We ran r2SCAN on AlNi3YZn (space group P2/m, No. 10) and found that its magnetic moment is 0.00 μB/atom.
When plumboselite (O5Pb3Se) is calculated with r2SCAN+rVV10, the shear modulus of elasticity is 18 GPa and the Young's modulus (Y) is 48 GPa.
We ran r2SCAN, of the electrons alone, at long wavelengths on AsAuCa2 (space group Fm-3m, No. 225) and found that its refraction index is 5.240 and its refractive index anisotropy (Δn) is 0.000.
We ran PET-OMat-S+D3(BJ) (machine-learned potential) on a nanosheet of antimony telluride (space group R-3m, No. 166) (3 layers thick) and found that its energy of cleavage is 0.38 J/m².
When ThZr3 (space group Pm-3m, No. 221) is calculated with r2SCAN+rVV10, the average volume per atom is 25.0 Å³/atom.
When Ag2NO3 (space group I-42m, No. 121) is calculated with optB86b-vdW, the calculated bandgap energy is 1.43 eV.
When thortveitite (scandium disilicate) (space group C2/m, No. 12) is calculated with r2SCAN, the high-frequency dielectric constant ε∞ is 3.33.
We ran GW (G0W0 from r2SCAN) on NaSbSe2 (space group P-1, No. 2) (start: r²SCAN) and found that its calculated bandgap energy is 1.56 eV. Experimentally, NaSbSe2 (Fm-3m) has a band gap of 1.3 eV (298 K, approximate).
When Br5IIn2Pb2 (space group P1, No. 1) is calculated with r2SCAN, the hole effective mass in the heaviest direction is 2.60 mₑ, the splitting between the top two valence bands at the VBM is 0.46 eV, the average effective mass of the heavier carrier is 0.91 mₑ and the ⟨m*⟩(heavier carrier)/⟨m*⟩(lighter carrier) is 1.34.
When O5Pb2Te (space group C2/c, No. 15) is calculated with HSE06, the calculated smallest valence-to-conduction band separation at the same k-point is 3.65 eV.
When AsBiLaNi2 (space group P4/nmm, No. 129) is calculated with PBEsol+DMFT at 600 K with a fixed double counting, the relative DMFT spectral weight of the magnetic ions at the poorer gap edge (taken as 0 for no gap or a gap set by a wide band) is 0.0 %.
When rubidium germanium bromide (space group P4/mbm, No. 127) is calculated with r2SCAN+rVV10, the bulk modulus B is 27 GPa.
We ran LDA on lithium niobite (space group P63/mmc, No. 194) (-1.5% (0001) biaxial strain) and found that its strain-induced change in total energy is 7.886 meV/atom and its mean in-plane stress σ∥ (positive = tensile) is -9.157 GPa.
We ran r2SCAN+rVV10 on CCa4La2Te5 (space group P-3m1, No. 164) and found that its E_form is -1.58 eV per atom.
When Ge4Li3Mn4Ni4 (space group R3m, No. 160) is calculated with r2SCAN, the theoretical density is 6.66 g cm⁻³, the formation energy ΔEcp relative to the most competing phases is 10 meV/atom, the E_coh per atom is 3.79 eV per atom and the N(EF) is 0.25 per eV per atom.
We ran PBEsol+DMFT at 600 K with a fixed double counting on Fe3Pt (space group Pm-3n, No. 223) (double counting: fixed, kelvin: 600) and found that its relative DMFT spectral weight of the magnetic ions at the poorer gap edge (taken as 0 for no gap or a gap set by a wide band) is 0.0 %.